Computed values

| crystal | symmetry | case | theory | tensile surface stress averaged over directions [N/m] |
|---|---|---|---|---|
| InSiTe3 | P-31m | (10-13) surface, ending in Te over Te, SiTe, In, Te and Te | r2SCAN+rVV10 | 0.2 |
| tetragonal V2Ru | I4/mmm | (1 0 3)-oriented surface, outermost layer V2Ru, subsurface V2Ru | DFT (r2SCAN) | 3.1 |